## BaMn(AsO4)2 [C2/m, No. 12]
r²SCAN+U results
total magnetic moment per formula unit: 0.00 Bohr magnetons

## CsLu2AuO4 [P-6m2, No. 187]
hybrid DFT (HSE06) results
total magnetization: 0.00 μB per formula unit

## Fe6Pt5Ni [Immm, No. 71]
DFT-PBEsol results
total magnetization: 19.15 μB per formula unit

## Ta8Ir [I4/mmm, No. 139]
DFT (r2SCAN) results
magnetic moment: 0.00 μB/formula unit

## HfCrN2 [P4/mmm, No. 123]
DFT (r2SCAN) results
remark: another spin order may be lower
total spin moment per formula unit: 3.07 μB

## Nb2FeIr5 [Amm2, No. 38]
DFT (r2SCAN) results
net moment: 0.00 μB/formula unit

## PaOs2Si2 [I4/mmm]
DFT-PBEsol results
magnetic moment: 0.00 μB/formula unit

## GeTiSe3 [R-3, No. 148]
DFT (LDA) results
net magnetic moment: 0.00 μB per formula unit

## Sc14Se6S15 [P2_1/m, No. 11]
r²SCAN+rVV10 results
total magnetic moment per formula unit: 0.00 μB

## Ra2EuWO6 [Fm-3m, No. 225]
DFT (r2SCAN) results
total magnetic moment: 7.0 μB per formula unit

## Ti2MoAl [I4/mmm, No. 139]
DFT (r2SCAN) results
magnetic moment: 0.00 μB per formula unit

## hexagonal VB2
revPBE+D3 results
total magnetic moment: 0.00 μB per formula unit

## Sr2Ge2Si [Cmmm, No. 65]
DFT (r2SCAN) results
total magnetic moment per formula unit: 0.00 μB

## FrRbMnF6 [F-43m, No. 216]
HISS results
remark: another spin order may be lower
total spin moment per formula unit: 3.00 μB

## Zr4W4Re5 [C2/m, No. 12]
DFT (r2SCAN) results
magnetic moment: 0.00 μB per formula unit

## Cr5B3 [I4/mcm]
SCAN results
remark: in its own antiferromagnetic order
magnetic moment: 0.00 μB/formula unit

## Y2Rh [I4/mcm, No. 140]
DFT-PBE results
net moment per formula unit: 0.00 μB

## Li3Al2(PO4)3 [C2, No. 5]
DFT (r2SCAN) results
magnetic moment per formula unit: 0.00 μB

## CuV2S4 [Fd-3m]
PBE0 results
magnetic moment: 3.05 μB/formula unit

## Rb4NaCe3Se8 [R-3m, No. 166]
r²SCAN+rVV10 results
total magnetic moment per formula unit: 1.00 Bohr magnetons

## CaNiF3 [Pm-3m, No. 221]
AM05 results
remark: another spin order may be lower
magnetic moment: 1.19 μB/formula unit

## paramelaconite (Cu4O3)
DFT-PBEsol results
remark: in its own antiferromagnetic order
total magnetic moment per formula unit: 0.00 Bohr magnetons

## AgCl2 [P21/c]
r²SCAN+rVV10 results
total spin moment per formula unit: 0.00 μB

## Ti2FeSi2 [C2/m]
DFT (r2SCAN) results
net magnetic moment: 0.00 μB per formula unit